DFT results

formula & symmetry & functional & unit cell volume (22 atoms) [Å³] \\
\hline
FeNi8Au2 & C2/m & GGA-PBEsol & 257.7 \\